Within DFT (r2SCAN), Ag2AlBS4 (I-4, No. 82) is found to have a static dielectric constant of 8.5. Within r2SCAN and r2SCAN+rVV10, ZnIn2Te2S2 (P1, No. 1) is found to have a static dielectric constant of 10.7. Within DFT (r2SCAN), CsBe4P3 (P4/mmm) (+2% uniaxial strain along [100], other dimensions held) (remark: doubtful) is found to have a static dielectric constant of 16.4. In the lab, In2S3 (β, I41/amd) shows a static permittivity of 13.5 (300 K, n-type). Within DFT (r2SCAN), In2S3 (R-3c, No. 167) is found to have a static dielectric constant of 18.8. Within DFT (PBEsol), Mg2BeHgZn2TeS5 (P1, No. 1) is found to have a static dielectric constant of 10.0. Within r2SCANh, Mg2Ga2(CN2)5 (C2/m, No. 12) is found to have a static dielectric constant of 12.6. Lu15ScO24 (C2, No. 5) was studied in DFT (r2SCAN), where its static dielectric constant equals 13.0. Be2CdZnSe4 (R3m, No. 160) was studied in DFT (r2SCAN), where its static dielectric constant equals 9.1. LaSbO4 (C2/c, No. 15) was studied in DFT (r2SCAN), where its static dielectric constant equals 14.3. Experimentally, NdScO3 (Pnma) has a static permittivity of 27 (perovskite, polycrystal). perovskite NdScO3 was studied in DFT (r2SCAN), where its static dielectric constant equals 23.9. CsCl-type KH (Pm-3m) was studied in r2SCAN+D4, where its static dielectric constant equals 9.5. CsLiBr2 (P4/nmm, No. 129) was studied in r2SCAN and r2SCAN+rVV10, where its static dielectric constant equals 6.6. Within r2SCANh, pyrochlore Pr2Zr2O7 is found to have a static dielectric constant of 30.3. Zn3AsClI2 (Pm) was studied in DFT (PBEsol) (remark: doubtful), where its static dielectric constant equals 11.2. celsian-type BaAl2Ge2O8 was studied in DFT (r2SCAN), where its static dielectric constant equals 7.5. Within DFT (r2SCAN), arsenopyrite-type FeAsSe is found to have a static dielectric constant of 33.5.